Computed values

formula & symmetry & case & method & remark & result \\
\hline
monoclinic CsCuPaS$_4$ & P2$_1$/m & - & r2SCAN+rVV10 & - & unscreened free-carrier plasma energy ħω_p 2.45 eV; minimum Drude plasma frequency over polarization directions 0.05 eV; lowest volume plasmon energy E$_p$ 19.76 eV; interband absorption edge 0.76 eV; solar absorptance α$_s$ (opaque) 66 %; VLT (10 nm film) 46 % \\
trigonal CoSb$_2$O$_6$ (cobalt antimonate) & P$\bar{3}$1m & - & r2SCAN+U & - & single-crystal elastic constant C11 312 GPa; single-crystal elastic constant C12 154 GPa; single-crystal elastic constant C13 75.8 GPa; single-crystal elastic constant C33 164 GPa; single-crystal elastic constant C44 52.8 GPa; single-crystal elastic constant C15 -12.8 GPa \\
orthorhombic Ca$_3$Au$_4$Zn$_4$ & Immm & - & DFT (r2SCAN) & - & real part of the dielectric function at 633 nm -18; imaginary permittivity ε″ at 633 nm 14 \\
AgCd2GaTe4 & I-42m & - & r2SCAN+rVV10 & - & shortest Ga–Te bond length 2.63 Å; shortest Ag–Te bond length 2.79 Å; shortest Cd–Te bond length 2.81 Å \\
hexagonal Sc$_3$ZnAl$_3$Ge$_2$ & P$\bar{6}$2m & - & DFT-PBEsol & - & mean atomic volume 17.3 Å³/atom \\
tetragonal Y$_5$GeS$_4$ & I4/m & - & DFT (r2SCAN) & - & electrical resistivity of a square nanowire 8 nm wide at 300 K (r2SCAN, with any SOC correction) 34.1 μΩ cm; r2SCAN Drude scattering time τ of electrons at 300 K, including any SOC correction 8.9 fs; r2SCAN Ziman electron-phonon resistivity at 77 K, SOC-corrected where applicable 3.25 μΩ cm; unscreened plasma frequency (r2SCAN, spin-orbit corrected where applicable) 4.99 eV; phonon-limited TCR at 300 K (r2SCAN, including any SOC correction) 0.367 % per K; maximum-to-minimum directional resistivity ratio 1.08 \\
GaN & P63mc & Si migration by the interstitial mechanism, wurtzite, charge +2 & DFT (r2SCAN) & In r2SCAN a form with the displaced host atom further from the guest, or the host further rearranged, lies up to 0.3 eV below the lowest compact form & (0 0 1) in-plane migration barrier 1.25 eV; upper bound to the energy barrier for migration in three dimensions 1.66 eV \\
perovskite erbium manganite & - & - & r2SCAN+U and HSE06 & - & electronic contribution to the dielectric constant 4.90; ionic permittivity 12.2; real part of the refractive index 2.21; birefringence Δn 0.084; normal-incidence reflectance below the band gap 0.143; electronic polarisability 7.50 Å³ per formula unit \\